First-principles data

compound, space group, case, method, result
Pb₂ZnO₂Br₂, "C2/m, monoclinic", -, r2SCAN+rVV10, hole density of states mass 0.94 m_e; effective density of valence states at 300 K 2.3e+19 per cm³; distance to the next valence band 0.57 eV
anti-Ruddlesden-Popper Ca₄P₂O, -, -, AFQMC on cohesion (with the RPA's size correction), cohesive energy by AFQMC 4.274 eV per atom; share of the cohesive energy that comes from correlation 36 %
In0.875Ga0.125P/InP on InP(110), -, -, HSE06 with spin–orbit coupling, electron barrier from the first layer into the second 0.033 eV; hole barrier from the first layer into the second 0.038 eV; theoretical first layer's gap 1.314 eV; theoretical second layer's gap 1.384 eV
ordered Hf₀.₅Zr₂.₅Ru₂, "P4/mmm, tetragonal", "(110) surface, 4.6 Å thick film", HSE, work function 3.84 eV
BaTa₂O₃(AsO₄)₂, "R-3m, rhombohedral", -, r²SCAN, distance to the next valence band 0.00 eV
KMgCuS₂, "P2/c, monoclinic", -, r²SCAN, mean electron mass 0.76 electron masses
RbAu₂PTe₄, "I222, orthorhombic", -, r²SCAN, volume 35.7 Å³ per atom
Cu₂CdO₄, "I4₁/a, tetragonal", holes, HSE06 with spin–orbit coupling, Seebeck coefficient at 900 K (doping 1e+18 per cm³) 804 μV/K; Seebeck coefficient at 900 K (doping 1e+19 per cm³) 606 μV/K; Seebeck coefficient at 900 K (doping 1e+20 per cm³) 408 μV/K; Seebeck coefficient at 900 K (doping 1e+21 per cm³) 212 μV/K
GeAs₄Se₈, "F-43m, cubic", -, GW (G0W0 from r2SCAN), theoretical band gap 0.94 eV
PbSc2RuO6, R3, -, GGA-PBEsol, lowest optical phonon at the zone centre (negative if imaginary) 70.90 cm⁻¹
SrPd₂Sb₂, "P4/nmm, tetragonal", "(100) surface, SrPd₂Sb₂-terminated, with SrPd₂Sb₂ beneath", r²SCAN, tensile surface stress averaged over directions 1.8 N/m
"Fd-3m Ge (110) with a Fm-3m GeTe (110) overlayer, lattice match 2", -, -, r2SCAN+rVV10, work of separation 1.14 J/m²; shortest distance across 2.61 Å; interface dipole -0.237 eV
MgCo, "P4/nmm, tetragonal", -, r²SCAN, net moment 0.89 μB per atom
PbS₃, "P2₁/m, monoclinic", -, HSE, theoretical least direct gap 0.69 eV; theoretical band gap with spin-orbit coupling 0.60 eV
Cd₂GaSbS₂, "Cmc2₁, orthorhombic", (130) surface, r2SCAN+rVV10, surface energy 0.51 J/m²
SrPbC₄N₄S₄, "C2, monoclinic", -, GGA-PBEsol, shear modulus (Hill average) 14.33 GPa; Young's modulus (Hill average) 36.68 GPa; Poisson's ratio (Hill average) 0.280; longitudinal speed of sound in a polycrystal 3.714 km/s; transverse speed of sound in a polycrystal 2.055 km/s